Computed values

Task: estimate the r²SCAN result for a neutral O-site vacancy (V_O) in Ba4HfO6 (barium hafnium oxide) (space group #167) (oxygen-rich environment).
Answer: unrelaxed formation energy E_f 6.74 eV and total moment difference (final − initial) 0.0 Bohr magnetons

Q: What does r2SCAN with HSE06 band edges give for substitutional C on the N site (C_N) in orthorhombic ZnGeN2 (Wyckoff site 4a, x = 0.1, y = 0.14, z = 0.39)?
A: The charge-state transition level (0/-) referenced to the VBM is 1.42 eV and the charge-state transition level (0/-) under the CBM is 1.83 eV.

Task: estimate the PET-MAD-S 1.6 (machine-learned potential) result for intermetallic WMo4Al3 (space group #140) (remark: without LO-TO splitting).
Answer: highest phonon wavenumber at q = 0 (without LO–TO splitting) 541 cm^-1

Task: estimate the MACE-MPA-0 (machine-learned potential) result for Sc4BiSe3 (space group Pmmm).
Answer: mean atomic volume 22 Å³ per atom

Q: What does r2SCAN+rVV10 give for Sn3Se4 (tin selenide) (space group #12)?
A: The mean atomic volume is 27 Å³ per atom.

Task: estimate the MACE-MPA-0 (machine-learned potential) result for intermetallic CrCo2 (space group #62).
Answer: minimum optical phonon frequency ω_min at the Γ point (imaginary modes negative) 120.4 cm^-1

Task: estimate the r2SCAN+rVV10 with HSE06 band edges result for O on As's site in MgCdSn2As4 (space group I-4) (in the growth that favours it most).
Answer: formation energy in the +1 charge state with the Fermi level at the valence band maximum 2.62 eV and formation energy in the -1 charge state with the Fermi level at the valence band maximum 3.85 eV

Q: What does r2SCAN+U give for Ba3Y2NpO9 (barium yttrium neptunium oxide) (space group #71)?
A: The energy above hull (E_hull) is 5 meV per atom and the crystallographic density D_x is 6.52 g/cm³.

Q: What does r²SCAN give for PrCrGe3 (space group P63/mmc)?
A: The average frequency weighted by the Pr partial VDOS is 97 cm^-1, the average frequency weighted by the Cr partial VDOS is 194 cm^-1 and the average frequency weighted by the Ge partial VDOS is 159 cm^-1.

Q: What does r2SCAN shifted to the HSE06 gap give for Sr2Cu3O4I2 (space group I4/mmm)?
A: The theoretical absorption onset energy minus bandgap is 0.38 eV, the direct absorption edge (α = 10 μm⁻¹) is 2.72 eV, the optical absorption coefficient for vertical transitions at a wavelength of 589 nm is 0.00 per μm and the maximum theoretical PV efficiency for a 0.5-micrometer-thick absorber (direct absorption only) is 7.7 %.

Task: estimate the r²SCAN result for ordered Cd0.75Zn0.25Se0.25Te0.75 (space group #160) (-2.25% biaxial strain parallel to (10-10), zero out-of-plane strain).
Answer: minimum optical phonon frequency ω_min at the Γ point (imaginary modes negative) 20.05 cm^-1

Q: What does PET-OMat-S (machine-learned potential) give for AuZnGa (space group P-62m)?
A: The mean atomic volume is 17 Å³ per atom.